crystal  space group  system  method  result  experiment
CuGaS2  R-3m, #166  -  HSE  effective mass of electrons 0.33 mₑ  CuGaS2 (I-42d): electron mass = 0.13 m_e (phase-shift-difference)
Cu2FeAsO6  P1, #1  for T = 300 K  r2SCAN+U  κ_L along a 6.6 W/mK; lattice thermal conductivity along the b axis 6.2 W/mK; κ_L along c 6.7 W/mK  -
α-cristobalite GeO2  P41212  neutral Ge vacancy, 24-atom cell  optB88-vdW  total spin magnetic moment of the cell 4 μ_B; maximum spin magnetic moment on a single atom 0.923 μ_B  -
Na6Au2Ga  R-3m, #166  -  r²SCAN  unscreened Drude ħω_p 4.01 eV; lowest unscreened intraband plasma energy over electric-field directions 3.68 eV; lowest-energy plasmon 7.95 eV; LSPR quality factor −ε′/ε″ (λ = 633 nm) 0.83; solar absorptance of an opaque sample 38 %; visible light transmission (VLT) through a 10 nm film 52 %  -